First-principles data

* rhombohedral BiFeO3 (R3c), -2% biaxial strain in the (0001) plane: r2SCAN lowest Γ-point phonon frequency excluding acoustic modes (imaginary reported as negative) 88.95 cm⁻¹
* NbHf (P21/m, #11): HSEsol lowest Γ-point phonon frequency excluding acoustic modes (imaginary reported as negative) 45.64 cm⁻¹